According to HSE06, Mg4HgS5 (R3m) has an electronic permittivity of 4.33, a refractive index of 2.08, a birefringence of 0.050, a reflectance below the gap of 0.123 and an electronic polarisability of 29.3 Å³ per formula unit.

According to HSE06, tetragonal ZrTiSnO6 (P42nm) has an electronic permittivity of 4.65, a refractive index of 2.16, a birefringence of 0.128, a reflectance below the gap of 0.134 and an electronic polarisability of 13.9 Å³ per formula unit.

Measurements on PbS (NaCl type, Fm-3m) find an electronic permittivity of 18.5. Measurements on PbS (rock salt, Fm-3m) find a refractive index of 4.1 (300 K). According to r²SCAN and r²SCAN+rVV10, orthorhombic PbS (Pnma) has an electronic permittivity of 11.6, an ionic permittivity of 37.1, a refractive index of 3.40, a birefringence of 0.406, a reflectance below the gap of 0.297 and an electronic polarisability of 9.74 Å³ per formula unit.

According to r²SCAN, hexagonal HfGeC6 (P63mc) has an electronic permittivity of 6.69, a lowest optical vibration at Γ of 50 cm⁻¹, a highest vibration at Γ, with the longitudinal shift of 1989 cm⁻¹ and a mean frequency of the polar vibrations of 192 cm⁻¹.

At the HSE06 level, triclinic C6H12K2MnN8O16 (P-1) shows an electronic permittivity of 2.76, a refractive index of 1.66, a birefringence of 0.403, a reflectance below the gap of 0.062 and an electronic polarisability of 40.7 Å³ per formula unit.

According to HSE06, orthorhombic SrCaZnAsP (Cmc21) has an electronic permittivity of 8.31, a refractive index of 2.88, a birefringence of 0.060, a reflectance below the gap of 0.235 and an electronic polarisability of 20.4 Å³ per formula unit.

At the HSE06 level, monoclinic AgVO2F2 (P21/m) shows an electronic permittivity of 4.10, a refractive index of 2.03, a birefringence of 0.413, a reflectance below the gap of 0.115 and an electronic polarisability of 9.53 Å³ per formula unit.

According to r²SCAN, rhombohedral Sr3YIrO6 (R-3c) has an electronic permittivity of 4.45, an ionic permittivity of 8.95, a refractive index of 2.11, a birefringence of 0.204, a reflectance below the gap of 0.127 and an electronic polarisability of 20.1 Å³ per formula unit.

According to r²SCAN, YIn(PO4)2 (I-4m2) has an electronic permittivity of 3.21, an ionic permittivity of 6.06, a refractive index of 1.79, a birefringence of 0.090, a reflectance below the gap of 0.080 and an electronic polarisability of 14.0 Å³ per formula unit.

According to r²SCAN, tetragonal CaBiSiS4 (P4/nnc) has an electronic permittivity of 5.26, a lowest optical vibration at Γ of -14 cm⁻¹, a highest vibration at Γ, with the longitudinal shift of 527 cm⁻¹ and a static birefringence of 1.82.

When PbZrO3 (Pbam) is measured, the electronic permittivity is 4.8 and the refractive index is 2.2 (at 589 nm, greatest principal value). According to HSE06, PbZrO3 (I4/mcm) has an electronic permittivity of 5.62, a refractive index of 2.37, a birefringence of 0.048, a reflectance below the gap of 0.165 and an electronic polarisability of 10.2 Å³ per formula unit.

According to HSE06, tetragonal PbMn(SO4)2 (P43212) has an electronic permittivity of 2.99, a refractive index of 1.73, a birefringence of 0.013, a reflectance below the gap of 0.071 and an electronic polarisability of 15.1 Å³ per formula unit.

At the r²SCAN level, rhombohedral Sn3PS4F3 (R3) shows an electronic permittivity of 4.35, an ionic permittivity of 8.64, a refractive index of 2.09, a birefringence of 0.170, a reflectance below the gap of 0.124 and an electronic polarisability of 35.9 Å³ per formula unit.

At the r²SCAN level, Na5Tb4Si4O16F (I-4) shows an electronic permittivity of 2.97, an ionic permittivity of 8.43, a refractive index of 1.72, a birefringence of 0.013, a reflectance below the gap of 0.071 and an electronic polarisability of 34.4 Å³ per formula unit.

In the lab, CsCl (Pm-3m) shows an electronic permittivity of 2.6 (table mostly at 300 K). According to r²SCAN+rVV10 with independent particles and G0W0's gap, alpha-CsCl (structure relaxed with r2SCAN+rVV10) has an electronic permittivity of 2.61.

At the HSE06 level, triclinic NbP2Se6 (P1) shows an electronic permittivity of 8.39, a refractive index of 2.90, a birefringence of 0.656, a reflectance below the gap of 0.237 and an electronic polarisability of 39.2 Å³ per formula unit.